Simulation summary

PdPt8 (301) (I4/mmm, #139) was studied in BEEF-vdW, on RPBE's structures, where its H adsorption energy (BEEF-vdW) equals -0.32 eV, its S adsorption energy (BEEF-vdW) equals -1.80 eV and its hydrogen adsorption energy minus sulfur adsorption energy with the BEEF-vdW functional equals 1.48 eV.